With r²SCAN-L, we obtain for NbAl (Cmcm) a cell volume (Z = 4) of 134.4 Å³ and a volume per atom of 16.80 Å³.
With EAM (force field), we obtain for Pt5Ag (P4/mmm) a cell volume of 91.23 Å³ and a number of atoms in the cell of 6.
With r²SCAN+U, we obtain for Cu2Mn3V(PO4)6 (P1) a cell volume of 425.2 Å³, a number of formula units Z of 1 and a volume per atom of 11.81 Å³.
With PBEsol, we obtain for VRh2Pt (P4/mmm) a cell volume (Z = 1) of 54.40 Å³.